DFT results

Crystal & Space group & Theory & one-shot GW band gap [eV] \\
\hline
VSbO4 & Pbcn & G0W0 from r2SCAN & 3.63 \\